DFT results

Zr$_2$NbCu (P4/mmm)
functional: r2SCAN
E$_{form}$: 0.0 eV per atom